With HISS, we obtain for InBPSb [R3m] a conventional cell volume (hexagonal axes) of 506.2 Å³ and a number of atoms in the cell of 24.
With DFT (r2SCAN), we obtain for tetragonal AgBO4Zn2 [I-42m, #121] a conventional cell volume of 166.1 Å³, a number of atoms in the cell of 16 and a volume per atom of 10.38 Å³.
Calculations on orthorhombic AuO2Tl [Cmcm, #63] with DFT (r2SCAN) yield a conventional cell volume (16 atoms) of 305.8 Å³ and a volume per atom of 19.11 Å³.
Calculations on A15 triniobium aluminide with PET-MAD-S 1.6 (machine-learned potential) yield a conventional cell volume (Z = 2) of 140.2 Å³.